First-principles data

compound, symmetry, case, method, result
Ag2GeMgS4, Pmn21, temp. 300 K, r2SCAN meta-GGA, frequency below which heat is carried in 100 nm grains (50%) 37 cm-1; frequency below which heat is carried in 100 nm grains (90%) 173 cm-1
As2Ba2CoO8, P-1, temp. 300 K, r²SCAN+U, frequency below which heat is carried in 100 nm grains (50%) 52 cm-1; frequency below which heat is carried in 100 nm grains (90%) 183 cm-1
BiMn3(BO3)4, C2, at 600 K, r²SCAN+U, frequency below which heat is carried in 100 nm grains (50%) 96 cm-1; frequency below which heat is carried in 100 nm grains (90%) 415 cm-1
As2O9Zr2, Cmce, temp. 600 K, r2SCAN meta-GGA, frequency below which heat is carried in 100 nm grains (50%) 91 cm-1; frequency below which heat is carried in 100 nm grains (90%) 423 cm-1
CMgO3, P321, temp. 300 K, r2SCAN meta-GGA, frequency below which heat is carried in 100 nm grains (50%) 138 cm-1; frequency below which heat is carried in 100 nm grains (90%) 252 cm-1
H6LaO6P3, P-1, temp. 300 K, r2SCAN meta-GGA, frequency below which heat is carried in 100 nm grains (50%) 42 cm-1
CuMgO4Rh, Imma, temp. 300 K, r2SCAN meta-GGA, frequency below which heat is carried in 100 nm grains (50%) 96 cm-1; frequency below which heat is carried in 100 nm grains (90%) 240 cm-1
Ca3Ga2O12SiSn2, I41/acd, temp. 300 K, r2SCAN meta-GGA, frequency below which heat is carried in 100 nm grains (50%) 80 cm-1; frequency below which heat is carried in 100 nm grains (90%) 215 cm-1
Lu4O12Zr3, P-1, temp. 300 K, r2SCAN meta-GGA, frequency below which heat is carried in 100 nm grains (50%) 68 cm-1; frequency below which heat is carried in 100 nm grains (90%) 243 cm-1
As4In2SnZn, I-42m, temp. 600 K, r²SCAN+rVV10, frequency below which heat is carried in 100 nm grains (50%) 47 cm-1; frequency below which heat is carried in 100 nm grains (90%) 113 cm-1
In2O9Sc4, P-3c1, temp. 600 K, r2SCAN meta-GGA, frequency below which heat is carried in 100 nm grains (50%) 78 cm-1; frequency below which heat is carried in 100 nm grains (90%) 221 cm-1
Cs2Ge3HfO9, P63/m, temp. 300 K, r2SCAN meta-GGA, frequency below which heat is carried in 100 nm grains (50%) 45 cm-1; frequency below which heat is carried in 100 nm grains (90%) 253 cm-1